Mg₅AgGa₄ in P4/mmm / r2SCAN / conventional cell volume (10 atoms) 185.1 Å³ / volume per atom 18.51 Å³